DFT results

| Formula | Symmetry | Theory | Result |
|---|---|---|---|
| LaNi5As2 | Immm | r2SCAN meta-GGA | ΔE_hull 95 meV/atom; cohesive energy Ec 4.61 eV/atom; Fermi-level density of states 0.77 per eV per atom; unenhanced Sommerfeld coefficient γ 14.40 mJ/(mol K²); mass per unit volume 8.27 g cm⁻³ |
| ordered NiGa0.5Al0.5 | P4/mmm | r2SCAN meta-GGA | ΔE_hull 17 meV/atom; cohesive energy Ec 4.46 eV/atom; Fermi-level density of states 0.40 per eV per atom; unenhanced Sommerfeld coefficient γ 1.88 mJ/(mol K²); mass per unit volume 7.52 g cm⁻³ |
| Ti5Si2Sb | I4/mcm | r2SCAN meta-GGA | ΔE_hull 6 meV/atom; cohesive energy Ec 5.16 eV/atom; Fermi-level density of states 0.84 per eV per atom; unenhanced Sommerfeld coefficient γ 15.84 mJ/(mol K²); mass per unit volume 5.26 g cm⁻³; ΔEf with SOC -0.743 eV/atom |
| Sc4Mo2Al3C3 | C2/c | r2SCAN meta-GGA | ΔE_hull 18 meV/atom; cohesive energy Ec 5.63 eV/atom; Fermi-level density of states 0.41 per eV per atom; unenhanced Sommerfeld coefficient γ 11.8 mJ/(mol K²); mass per unit volume 4.36 g cm⁻³ |
| Cs5Rb2Au5 | C2/m | r2SCAN meta-GGA | ΔE_hull 51 meV/atom; cohesive energy Ec 2.10 eV/atom; Fermi-level density of states 0.63 per eV per atom; unenhanced Sommerfeld coefficient γ 17.9 mJ/(mol K²); mass per unit volume 5.12 g cm⁻³; ΔEf with SOC -0.218 eV/atom |
| Au8Zn | Immm | r2SCAN meta-GGA | ΔE_hull 7 meV/atom; cohesive energy Ec 3.27 eV/atom; Fermi-level density of states 0.29 per eV per atom; unenhanced Sommerfeld coefficient γ 6.21 mJ/(mol K²); mass per unit volume 17.64 g cm⁻³; ΔEf with SOC -0.062 eV/atom |
| Ba2AgIn2 | C2/m | r2SCAN meta-GGA | ΔE_hull 49 meV/atom; cohesive energy Ec 2.81 eV/atom; Fermi-level density of states 0.55 per eV per atom; unenhanced Sommerfeld coefficient γ 6.50 mJ/(mol K²); mass per unit volume 6.20 g cm⁻³ |
| La8Au2Si | C2/m | r2SCAN meta-GGA | ΔE_hull 41 meV/atom; cohesive energy Ec 4.37 eV/atom; Fermi-level density of states 0.93 per eV per atom; unenhanced Sommerfeld coefficient γ 24.2 mJ/(mol K²); mass per unit volume 7.47 g cm⁻³; ΔEf with SOC -0.481 eV/atom |
| Cu2Ag3Au2 | Cmmm | r2SCAN meta-GGA | ΔE_hull 39 meV/atom; cohesive energy Ec 3.34 eV/atom; Fermi-level density of states 0.27 per eV per atom; unenhanced Sommerfeld coefficient γ 4.41 mJ/(mol K²); mass per unit volume 12.71 g cm⁻³; ΔEf with SOC -0.021 eV/atom |
| Ti4VGa5 | P4/mmm | r2SCAN meta-GGA | ΔE_hull 12 meV/atom; cohesive energy Ec 4.24 eV/atom; Fermi-level density of states 0.53 per eV per atom; unenhanced Sommerfeld coefficient γ 12.5 mJ/(mol K²); mass per unit volume 6.45 g cm⁻³ |
| Sr3NiTc2O9 | P-3m1 | r2SCAN+U | ΔE_hull 0.0 meV/atom; Fermi-level density of states 0.21 per eV per atom; unenhanced Sommerfeld coefficient γ 7.3 mJ/(mol K²); mass per unit volume 6.00 g cm⁻³ |
| Rh2IrGe4 | C2/m | r2SCAN meta-GGA | ΔE_hull 53 meV/atom; cohesive energy Ec 5.17 eV/atom; Fermi-level density of states 0.34 per eV per atom; unenhanced Sommerfeld coefficient γ 5.67 mJ/(mol K²); mass per unit volume 9.43 g cm⁻³; ΔEf with SOC -0.374 eV/atom |